| formula | symmetry | functional | result |
|---|---|---|---|
| PdSe | P63/mmc | vdW-DF2 | cell volume V (4 atoms) 85.55 Å³; volume per atom 21.39 Å³ |
| NbSiC2 | P-4m2 | SevenNet-l3i5 (machine-learned potential) | conventional cell volume (4 atoms) 49.48 Å³ |
| C3HClO3 | P2_1/c | rVV10 | volume of the unit cell 415.7 Å³; number of formula units Z 4 |
| Au2MnF6 | C2/m | PET-OMat-S (machine-learned potential) | unit cell volume (18 atoms) 293.7 Å³ |
| ZnSi7P2 | R3m | HSE06 | unit cell volume (hexagonal axes) 595.5 Å³; number of atoms in the cell 30 |
| MgCd3O4 | P-43m | SevenNet-l3i5+D3(BJ) (machine-learned potential) | unit cell volume 123.5 Å³; number of atoms in the cell 8 |
| RbLa2Pt3As3 | P-6m2 | r2SCAN | volume of the conventional unit cell (Z = 1) 220.9 Å³; volume per atom 24.54 Å³ |
| SnK2Te5 | I4/mcm | r²SCAN+rVV10 | cell volume (Z = 4) 1102 Å³; volume per atom 34.43 Å³ |